Calculations on BaP2 in P6/mmm, no. 191 with RPBE yield a calculated band gap of 0.0 eV.
Calculations on CdZrO3 in R-3, no. 148 with DFT-HSE06 yield a calculated band gap of 4.8 eV.
With DFT-HSE06, we obtain for Cu4HfS3 in P-43m, no. 215 a calculated band gap of 0.9 eV.
Calculations on a nanosheet of Ni2STe in R3m, no. 160 (1L nanosheet) with DFT (LDA) yield a calculated band gap of 0.0 eV.